Calculated properties

orthorhombic NbVO₅ in Pnma by HSE -> conventional cell volume 456.2 Å³, number of formula units Z 4
Ba16Re6O37 in C2/m by r²SCAN -> volume of the unit cell (118 atoms) 1906 Å³
rhombohedral NaLu₂CuSe₄ in R3m by r2SCAN+rVV10 -> unit cell volume (hexagonal axes) 553.7 Å³, number of atoms in the cell 24, volume per atom 23.07 Å³
tetragonal Zr₂MoGe₂ in P4/mbm by r²SCAN -> volume of the conventional unit cell (Z = 2) 178.6 Å³
trigonal Cd₃HgSe₂Te₂ in P3m1 by LDA -> unit cell volume 242.4 Å³, number of formula units Z 1
HfSe2 in P63/mmc by r2SCAN+rVV10 -> unit cell volume (Z = 2) 151.8 Å³
monoclinic SrFe₂O₄ in P2/c by r2SCAN+U -> cell volume V (Z = 2) 185.1 Å³
rock-salt zirconium mononitride in Fm3̄m by GGA-PBE -> volume of the conventional unit cell 96.35 Å³, number of atoms in the cell 8
Cs2AgI2Cl4 in I4/mmm by r2SCAN+rVV10 -> unit cell volume (Z = 2) 600.1 Å³
monoclinic Sr₂GeS₄ in P2₁ by r²SCAN -> conventional cell volume (14 atoms) 358.4 Å³
CuGe4Se5 in Immm by GGA-PBEsol -> unit cell volume 402.4 Å³, number of atoms in the cell 20
InTaN2 in Pna21 by r²SCAN -> conventional cell volume (16 atoms) 338.7 Å³